Simulation summary

[DFT-r2SCAN] Sr3Al2N4 (Pnna): 50 K vibrational entropy = 16.2 J/(mol K), 100 K vibrational entropy = 55.8 J/(mol K), 200 K vibrational entropy = 131.4 J/(mol K), 298 K vibrational entropy = 194.4 J/(mol K), 600 K vibrational entropy = 330.3 J/(mol K), 1000 K vibrational entropy = 440.1 J/(mol K)
[DFT-PBEsol] InAl2Sb3 (Imm2): lowest zone-center optical phonon frequency (negative if imaginary) = 47.83 cm^-1, average linear thermal expansion coefficient at room temperature = 4.280 ppm/°C, Gruneisen gamma at room temperature = 0.514, isobaric heat capacity Cp at room temperature = 139.86 J/(mol K), standard entropy at 298.15 K = 222.06 J/(mol K)
[r2SCAN, harmonic, at constant volume] HfTaWB2 (P4/mbm): Cv (r2SCAN, harmonic, T = 298 K) = 100.0 J/(mol K)
[DFT-r2SCAN] Ca3Ga2N4 (C2/m): Cv(50 K) = 20.7 J/(mol K), Cv(100 K) = 72.9 J/(mol K), Cv(200 K) = 146.7 J/(mol K), Cv(298 K) = 180.0 J/(mol K), Cv(600 K) = 211.5 J/(mol K), Cv(1000 K) = 219.6 J/(mol K)
[DFT-r2SCAN] ZnC2O4 (P21/c): Cv(50 K) = 19.6 J/(mol K), Cv(100 K) = 47.6 J/(mol K), Cv(200 K) = 82.6 J/(mol K), Cv(298 K) = 104.3 J/(mol K), Cv(600 K) = 140.0 J/(mol K), Cv(1000 K) = 158.9 J/(mol K)
[DFT-r2SCAN] Hg3SnH4 (P-1): formation energy relative to the convex hull = 102 meV atom⁻¹, atomisation energy per atom = 1.65 eV atom⁻¹, total DOS at the Fermi energy = 0.13 per eV per atom, Sommerfeld parameter γ from the bare DOS at EF = 2.48 mJ/(mol K²), density = 7.84 g/cm3, SOC-corrected formation energy = 0.106 eV atom⁻¹
[DFT-r2SCAN] MgHf2Zr3N6 (C2/m): formation energy relative to the convex hull = 25 meV atom⁻¹, atomisation energy per atom = 6.86 eV atom⁻¹, total DOS at the Fermi energy = 0.25 per eV per atom, Sommerfeld parameter γ from the bare DOS at EF = 7.0 mJ/(mol K²), density = 8.79 g/cm3, SOC-corrected formation energy = -1.842 eV atom⁻¹
[DFT-r2SCAN] Sc2PTe (R-3m): formation energy relative to the convex hull = 36 meV atom⁻¹, atomisation energy per atom = 5.01 eV atom⁻¹, total DOS at the Fermi energy = 0.45 per eV per atom, Sommerfeld parameter γ from the bare DOS at EF = 4.20 mJ/(mol K²), density = 4.71 g/cm3, SOC-corrected formation energy = -1.575 eV atom⁻¹
[DFT-r2SCAN] Cu7In3 with Ag on 6 of 28 Cu sites and Pb on 5 of 12 In sites (remark: it fails the test of stability): volumetric change from elements to compound = -6.85 %, formation enthalpy = 0.0641 eV/atom, reaction energy for formation from competing phases = 0.090 eV/atom
[PBEsol+DMFT] La2PdHgSb2O2 (P-4m2): electronic specific heat coefficient Cel/T = 5.424 mJ/(mol K²)
[DFT-r2SCAN] Ti6Ir2In (C2/m): formation energy relative to the convex hull = 76 meV atom⁻¹, atomisation energy per atom = 5.49 eV atom⁻¹, total DOS at the Fermi energy = 0.69 per eV per atom, Sommerfeld parameter γ from the bare DOS at EF = 14.67 mJ/(mol K²), density = 8.91 g/cm3, SOC-corrected formation energy = -0.519 eV atom⁻¹
[r2SCAN+rVV10] Ca2Sb (I4/mmm): Cv(50 K) = 29.1 J/(mol K), Cv(100 K) = 55.2 J/(mol K), Cv(200 K) = 68.7 J/(mol K), Cv(298 K) = 72.0 J/(mol K), Cv(600 K) = 74.1 J/(mol K), Cv(1000 K) = 74.7 J/(mol K)